First-principles data

At the r2SCAN level, Ba2CrRuO6 (space group P-6m2, no. 187) shows a shear modulus of 67 GPa and a Young's modulus of 169 GPa.

At the r2SCAN+rVV10 level, RbGdTe2 (space group R-3m, no. 166) shows a mean Bader charge (Rb) of 0.78 e, a mean Bader charge (Gd) of 1.78 e and a mean Bader charge (Te) of -1.28 e.

According to r2SCAN+rVV10 with HSE06 band edges, Mn on Y's site in Y4GeTe4 (space group C2/m) (site 4i at 0.41 0 0.09, in the growth that favours it most) has a formation energy with Fermi level at valence band top (charge +1) of 1.84 eV, a formation energy with Fermi level at valence band top (charge 0) of 1.49 eV and a formation energy with Fermi level at valence band top (charge -1) of 1.53 eV.

At the r2SCAN level, Sc9C2Bi3 (space group P-3m1, no. 164) shows a shear modulus of 45.5 GPa, a Young's modulus of 116 GPa, a Poisson ratio of 0.27, a density of 6.15 g/cm³, a hydrostatic bulk modulus of 83.8 GPa and a universal anisotropy index of 0.46.

At the r2SCAN+rVV10 level, Cd2GeCl6 (space group P-31m) shows a calculated band gap of 3.3 eV.

At the r2SCAN+rVV10 level, Ca5Sb2 (space group C2/c) (remark: metallic, and in good metals electrons carry most of the heat) shows a bulk over shear modulus of 1.89, a longitudinal sound speed of 4.05 km/s, a transverse sound speed of 2.26 km/s, a mean sound speed of 2.51 km/s, a Debye temperature of 232 K and a minimum lattice thermal conductivity of 0.46 W/(m K).

According to r2SCAN+rVV10, C8H7ClN2 (space group C2/c) has an electrons per atom (filled shells, Cl 3p) of 5.1 and a band centre from the valence band top (filled shells, Cl 3p) of -3.51 eV.

According to r2SCAN, NiPtIn4 (space group P4/mmm, no. 123) has a colour CIELAB (L*) of 77, a colour CIELAB (a*) of 7, a colour CIELAB (b*) of -6 and a colour CIELAB (C*) of 9.